First-principles data

r²SCAN+U+rVV10 run on tetragonal HgFeBr4 (space group #112) finished: formation energy per atom = -0.62 eV atom⁻¹
r²SCAN+rVV10 run on orthorhombic BaPuS3 (space group #62) finished: effective mass of holes in the a direction = 1.2 m_0, hole effective mass along [001] = 1.7 m_0, hole eff. mass (b direction) = 4.2 m_0